| Crystal | Space group | Method | Optical dielectric constant (real part, 633 nm) | Imaginary relative permittivity (2nk) at 633 nm |
|---|---|---|---|---|
| La3Pt4Zn4 | Immm | r²SCAN | -3.7 | 17 |